Calculations on the Hg-Al compound HgAl$_2$ [Fm$\bar{3}$m] with OFR2 yield a cell volume V (Z = 4) of 241.6 Å³.

With DFT-PBE, we obtain for Sb [Fm$\bar{3}$m] a cell volume V (4 atoms) of 110.1 Å³.

With DFT-PBEsol, we obtain for potassium copper chloride (K$_2$CuCl$_4$) [P4/mmm] (remark: not the ground state) a volume of the conventional unit cell of 200.1 Å³ and a number of formula units Z of 1.

With PET-OMat-S (machine-learned potential), we obtain for MoAl2Cu3 [C2] a volume of the unit cell of 164.7 Å³ and a number of atoms in the cell of 12.

With DFT-r2SCAN, we obtain for the Y-Fe-Bi compound Y$_3$Fe$_3$Bi [P6$_3$/m] a unit-cell volume (14 atoms) of 323.1 Å³.

Calculations on strontium copper oxide (SrCu$_3$O$_4$) [Cmmm] with r2SCAN+U yield a cell volume of 213.0 Å³ and a number of atoms in the cell of 16.

Calculations on calcium iron iridium boride (Ca$_2$FeIr$_5$B$_2$) [P4/mbm] with DFT-r2SCAN yield a unit cell volume of 277.2 Å³ and a number of formula units Z of 2.

Calculations on the Pd-Cu-Sn compound Pd$_3$CuSn$_4$ [P$\bar{3}$m1] with MACE-MPA-0 (machine-learned potential) yield a cell volume of 163.9 Å³ and a number of formula units Z of 1.

Calculations on the Mo-Pd compound MoPd$_3$ [I4/mmm] with DFT-r2SCAN yield a unit cell volume (Z = 2) of 118.8 Å³.

With HSEsol, we obtain for zinc chromium oxide (Zn$_3$Cr$_3$O$_8$) [C2/m] a conventional cell volume (28 atoms) of 282.8 Å³.

With r2SCAN+rVV10, we obtain for α-V2O5 [Pmmn] a unit cell volume of 172.6 Å³ and a number of atoms in the cell of 14.

With DFT-r2SCAN, we obtain for Ca2CuGeSi2 [Fmmm] a unit cell volume (Z = 8) of 988.3 Å³.

With DFT-PBEsol, we obtain for rhombohedral KNbO$_3$ [R3m] a volume of the conventional unit cell (hexagonal axes) of 192.5 Å³ and a number of formula units Z of 3.

With MACE-MPA-0 (machine-learned potential), we obtain for osmium germanide (Os$_3$Ge) [Pm$\bar{3}$m] a unit-cell volume (Z = 1) of 57.62 Å³.

Calculations on radium platinum hydride (Ra$_2$PtH$_6$) [Cmce] with DFT-r2SCAN yield a cell volume V (36 atoms) of 570.2 Å³ and a volume per atom of 15.84 Å³.

With r2SCAN+U, we obtain for TaV3O6 [R3] a cell volume V (hexagonal axes, Z = 3) of 324.6 Å³.